Computed values

We ran r²SCAN on Ba2CaSbO6 (space group R-3, rhombohedral) and found that its magnetic moment is 0.10 μB/atom.

We ran r²SCAN on stannite Cu2MnGeSe4 and found that its magnetic moment is 0.00 μB/atom.

When NdCoGe3 (space group I4mm, tetragonal) is calculated with r²SCAN (remark: 4f moments left out), the magnetic moment is 0.00 μB/atom.

We ran r²SCAN+U on U2Np3O10 (space group P-1) and found that its magnetic moment is 0.87 μB/atom.